Computed values

Within r2SCAN+rVV10, MgGeS2 (P63mc, hexagonal) is found to have a min. optical phonon freq. at Γ (imag. as negative) of 25.55 cm^-1. Within HSE06 + SOC, electrons in AlGeP (P3m1) is found to have a Seebeck coefficient S at T = 300 K and doping concentration 1e+18 cm⁻³ of -507 μV K⁻¹, a Seebeck coefficient S at T = 300 K and doping concentration 1e+19 cm⁻³ of -311 μV K⁻¹, a Seebeck coefficient S at T = 300 K and doping concentration 1e+20 cm⁻³ of -135 μV K⁻¹ and a Seebeck coefficient S at T = 300 K and doping concentration 1e+21 cm⁻³ of -42 μV K⁻¹. Within DFT (r2SCAN), Sc4CSe2S (P2/m) is found to have a volume per atom of 18 A^3/atom. Within DFT (r2SCAN), the OsRe4N(0001) surface (P-6m2, hexagonal) is found to have a surface energy per unit area of 1.5 J/m². CrGe2O6 (P42/mnm, tetragonal) was studied in r2SCAN+U, where its volume per atom equals 9 A^3/atom. Fe2CeGeN (Cmcm, orthorhombic) was studied in DFT (r2SCAN), where its total magnetic moment per atom equals 0.2 μB per atom. Ge2Si17 (Imma, orthorhombic) was studied in hybrid DFT (HSE06), where its ΔHf equals 0.0 eV/atom. Bi2Tl4Cs (Pnnm, orthorhombic) was studied in r2SCAN+rVV10, where its theoretical density equals 9.08 g/cm3, its E_compound − E_competing phases equals 35 meV per atom, its cohesive energy equals 2.34 eV/atom and its DOS at the Fermi level equals 0.41 per eV per atom. Within DFT (r2SCAN), the Mössbauer hyperfine parameters of 119Sn in Sn6Nb6Ca (P6/mmm, hexagonal) is found to have an average isomer shift relative to CaSnO3 or SnO2 of 1.83 mm/s. PdSO4 (palladous sulfate) (P42/m, tetragonal) was studied in DFT (r2SCAN), where its average partial charge on palladium by Bader partitioning equals 1.05 e, its average partial charge on sulfur by Bader partitioning equals 4.05 e and its average partial charge on oxygen by Bader partitioning equals -1.27 e. Within DFT (r2SCAN), ZnNi(CN)4 (zinc nickel cyanide) (P42/mcm, tetragonal) is found to have a nitrogen 2p occupation number per atom of 3.8 and a DOS-weighted average of E − E_VBM over occupied N 2p states of -3.73 eV. Mg2MnGaN4 (Pmn21) was studied in DFT (r2SCAN), where its manganese 3d occupation number per atom equals 5.0, its DOS-weighted average of E − E_VBM over occupied Mn 3d states equals -4.13 eV, its gallium 4s occupation number per atom equals 0.8, its DOS-weighted average of E − E_VBM over occupied Ga 4s states equals -9.41 eV, its gallium 4p occupation number per atom equals 1.0 and its DOS-weighted average of E − E_VBM over occupied Ga 4p states equals -4.59 eV. Cs4Al2O4(O2) (P-1) was studied in DFT (r2SCAN), where its volume per atom equals 22 A^3/atom. Within DFT (r2SCAN), Na5P3O10·6H2O (P-1, triclinic) is found to have a r2SCAN Eg w/o SOC of 5.26 eV. Sn2IrLa4 (C2/m, monoclinic) was studied in DFT (r2SCAN), where its lightness in the CIE L*a*b* color space equals 74, its CIE a* equals 3, its b* value equals 2 and its C* value in CIELAB color space equals 4. Pm-3m VIr3(110) on Fm-3m CoSi2(110) was studied in r2SCAN+rVV10, where its work of interfacial separation equals 5.11 J/m², its shortest interatomic distance across the interface equals 2.35 angstrom and its Φ(VIr3) − Φ(CoSi2) equals -0.254 eV. Hg2PbO4 (C2/m, monoclinic) was studied in DFT (r2SCAN), where its electron DOS mass mde equals 0.33 m₀, its effective density of states for electrons at T = 300 K equals 4.9e+18 per cm³, its energy difference between the first and second conduction bands equals 4.09 eV, its mh* equals 1.9 m₀, its DOS effective mass m*_DOS (holes) equals 3.8 m₀ and its effective density of states in the valence band at 300 K equals 1.9e+20 per cm³. Within rev-vdW-DF2, Bi2S2Te (C2/m, monoclinic) (remark: without LO-TO splitting) is found to have a highest optical phonon frequency at Γ of 232 cm^-1. Mg2Ni3Rh (R-3m) was studied in DFT (r2SCAN), where its product of resistivity and electron mean free path along the least favourable axis equals 10.6 ×10⁻¹⁶ Ω m² and its spin polarisation of the current equals 7 %. Within r2SCAN + SOC, n-type carriers in AuS (gold monosulfide) (C2/m, monoclinic) (remark: The undoped crystal's own electrons and holes change the coefficient by 10 μV/K or more up to 10¹⁸ per cm³ at 600 K and up to 10¹⁹ at 900 K, and the second set's often at heavier doping and lower temperature too. Those values hang on the gap, and on giving electrons and holes the same relaxation time. r2SCAN usually makes a gap too narrow. HSE06 gives these bands a gap of 1.00 eV) is found to have a Seebeck coefficient S at T = 900 K and doping concentration 1e+18 cm⁻³ of -190 μV K⁻¹, a Seebeck coefficient S at T = 900 K and doping concentration 1e+19 cm⁻³ of -331 μV K⁻¹, a Seebeck coefficient S at T = 900 K and doping concentration 1e+20 cm⁻³ of -237 μV K⁻¹ and a Seebeck coefficient S at T = 900 K and doping concentration 1e+21 cm⁻³ of -84 μV K⁻¹. ZnRhNiTa (I-4m2, tetragonal) was studied in DFT (r2SCAN), where its stiffness coefficient c11 equals 253 GPa, its stiffness coefficient c12 equals 221 GPa, its stiffness coefficient c13 equals 181 GPa, its stiffness coefficient c33 equals 339 GPa, its stiffness coefficient c44 equals 102 GPa and its stiffness coefficient c66 equals 165 GPa. InSe on SnSe2 was studied in r2SCAN+rVV10 with HSE06 band edges (remark: this method failed a lab check: barrier for holes), where its valence band offset ΔEv (positive if lower in InSe) equals -0.0159 eV. Within r2SCAN+rVV10, MoTlO2F3 (Imma, orthorhombic) is found to have an electron DOS mass mde of 3.3 m₀, an effective density of states for electrons at T = 300 K of 1.5e+20 per cm³, an energy difference between the first and second conduction bands of 0.31 eV, a mh* of 2.3 m₀, a DOS effective mass m*_DOS (holes) of 3.6 m₀ and an effective density of states in the valence band at 300 K of 1.7e+20 per cm³. MoVCr2O6 (R3, rhombohedral) (600 K) was studied in r2SCAN+U, where its third-order force as a percentage of the second-order force for classical thermal displacements equals 21, its Γ_4ph as a percentage of Γ_total for heat-carrying phonons equals 4 and its tunnelling contribution as a percentage of thermal conductivity equals 6. A neutral O vacancy (site 2 of 4) in MnVP2O8F2 (P-1) (28-atom cell, from the pure elements) was studied in DFT-PBEsol, where its formation enthalpy equals 3.1 eV. CsSb5S8 (Cm, monoclinic) was studied in r2SCAN+rVV10, where its ΔHf equals -0.4 eV/atom. N-type carriers in alpha-Al2BaGe2 was studied in r2SCAN + SOC (remark: The undoped crystal's own electrons and holes change the coefficient by 10 μV/K or more up to 10²⁰ per cm³ at 300 K, up to 10²⁰ at 600 K and up to 10²⁰ at 900 K, and the second set's often at heavier doping and lower temperature too. Those values hang on the overlap, and on giving electrons and holes the same relaxation time. r2SCAN can close a real gap. HSE06 gives these bands no gap), where its Seebeck coefficient S at T = 300 K and doping concentration 1e+18 cm⁻³ equals -8 μV K⁻¹, its Seebeck coefficient S at T = 300 K and doping concentration 1e+19 cm⁻³ equals -11 μV K⁻¹, its Seebeck coefficient S at T = 300 K and doping concentration 1e+20 cm⁻³ equals -42 μV K⁻¹ and its Seebeck coefficient S at T = 300 K and doping concentration 1e+21 cm⁻³ equals -17 μV K⁻¹. Fe9Sc2La (R-3m, rhombohedral) was studied in DFT (r2SCAN), where its partial DOS of La 5d states at EF per eV and La atom equals 0.28, its partial DOS of La 4f states at EF per eV and La atom equals 0.089, its partial DOS of Sc 3d states at EF per eV and Sc atom equals 0.47 and its partial DOS of Fe 3d states at EF per eV and Fe atom equals 0.50. Within DFT (r2SCAN), AmNa5O6 (C2/m, monoclinic) is found to have a nearest-neighbour bond length d(Am–O) of 1.96 angstrom and a nearest-neighbour bond length d(Na–O) of 2.31 angstrom. Within r2SCAN+rVV10, Ca4Sb2Te (I-42d, tetragonal) is found to have a stiffness coefficient c11 of 88.0 GPa, a stiffness coefficient c12 of 20.8 GPa, a stiffness coefficient c13 of 19.8 GPa, a stiffness coefficient c33 of 84.8 GPa, a stiffness coefficient c44 of 22.5 GPa and a stiffness coefficient c66 of 23.9 GPa. Sc2BAlN4 (P3m1, trigonal) was studied in hybrid DFT (HSE06), where its min. optical phonon freq. at Γ (imag. as negative) equals -203.3 cm^-1. Ni6SnTe2 (I4mm) was studied in DFT (r2SCAN), where its logarithmic derivative of the magnetic moment with respect to volume equals 8.02 and its bulk modulus −V(∂P/∂V) equals 120 GPa.